{"formula": "Ag3VS4", "sg": "Pmn21", "case": "free carriers (electrons)", "xc": "r2SCAN + SOC", "remark": "The undoped crystal's own electrons and holes change the coefficient by 10 μV/K or more up to 10¹⁸ per cm³ at 600 K and up to 10¹⁹ at 900 K, and the second set's often at heavier doping and lower temperature too. Those values, of which some even have their sign reversed, hang on the gap, and on giving electrons and holes the same relaxation time. r2SCAN usually makes a gap too narrow. HSE06 gives these bands a gap of 1.38 eV", "Seebeck coefficient at 900 K (doping 1e+18 per cm³) [μV/K]": 172, "Seebeck coefficient at 900 K (doping 1e+19 per cm³) [μV/K]": -318, "Seebeck coefficient at 900 K (doping 1e+20 per cm³) [μV/K]": -391, "Seebeck coefficient at 900 K (doping 1e+21 per cm³) [μV/K]": -196}
{"formula": "Tm2O2(CN2)", "sg": "P-3m1", "case": "hole carriers", "xc": "hybrid DFT (HSE06)", "Seebeck coefficient at 900 K (doping 1e+18 per cm³) [μV/K]": 819, "Seebeck coefficient at 900 K (doping 1e+19 per cm³) [μV/K]": 621, "Seebeck coefficient at 900 K (doping 1e+20 per cm³) [μV/K]": 422, "Seebeck coefficient at 900 K (doping 1e+21 per cm³) [μV/K]": 226}
{"formula": "In3GeO6", "sg": "Cmc21", "case": "hole carriers", "xc": "HSE06 + SOC", "Seebeck coefficient at 900 K (doping 1e+18 per cm³) [μV/K]": -3, "Seebeck coefficient at 900 K (doping 1e+19 per cm³) [μV/K]": -3, "Seebeck coefficient at 900 K (doping 1e+20 per cm³) [μV/K]": -4, "Seebeck coefficient at 900 K (doping 1e+21 per cm³) [μV/K]": -7}
{"formula": "BiAlF6", "sg": "R-3", "case": "hole carriers", "xc": "r2SCAN + SOC", "remark": "The holes are so heavy that they may hop rather than move in bands, which the calculation assumes", "Seebeck coefficient at 900 K (doping 1e+18 per cm³) [μV/K]": 835, "Seebeck coefficient at 900 K (doping 1e+19 per cm³) [μV/K]": 636, "Seebeck coefficient at 900 K (doping 1e+20 per cm³) [μV/K]": 438, "Seebeck coefficient at 900 K (doping 1e+21 per cm³) [μV/K]": 237}
{"formula": "Ca2Ga2Se2S3", "sg": "P-3m1", "case": "hole carriers", "xc": "r2SCAN + SOC", "Seebeck coefficient at 900 K (doping 1e+18 per cm³) [μV/K]": 678, "Seebeck coefficient at 900 K (doping 1e+19 per cm³) [μV/K]": 482, "Seebeck coefficient at 900 K (doping 1e+20 per cm³) [μV/K]": 286, "Seebeck coefficient at 900 K (doping 1e+21 per cm³) [μV/K]": 105}
{"formula": "PbAlO(BO3)", "sg": "Pnma", "case": "electrons", "xc": "r2SCAN + SOC", "Seebeck coefficient at 900 K (doping 1e+18 per cm³) [μV/K]": -747, "Seebeck coefficient at 900 K (doping 1e+19 per cm³) [μV/K]": -548, "Seebeck coefficient at 900 K (doping 1e+20 per cm³) [μV/K]": -350, "Seebeck coefficient at 900 K (doping 1e+21 per cm³) [μV/K]": -156}
{"formula": "Ba2ZrSnO6", "sg": "Fm-3m", "case": "hole carriers", "xc": "HSE06 + SOC", "Seebeck coefficient at 900 K (doping 1e+18 per cm³) [μV/K]": 842, "Seebeck coefficient at 900 K (doping 1e+19 per cm³) [μV/K]": 643, "Seebeck coefficient at 900 K (doping 1e+20 per cm³) [μV/K]": 445, "Seebeck coefficient at 900 K (doping 1e+21 per cm³) [μV/K]": 247}
{"formula": "beta-LaSc3(BO3)4", "sg": "R32", "case": "electrons", "xc": "r2SCAN + SOC", "remark": "The electrons are so heavy that they may hop rather than move in bands, which the calculation assumes", "Seebeck coefficient at 900 K (doping 1e+18 per cm³) [μV/K]": -956, "Seebeck coefficient at 900 K (doping 1e+19 per cm³) [μV/K]": -758, "Seebeck coefficient at 900 K (doping 1e+20 per cm³) [μV/K]": -559, "Seebeck coefficient at 900 K (doping 1e+21 per cm³) [μV/K]": -362}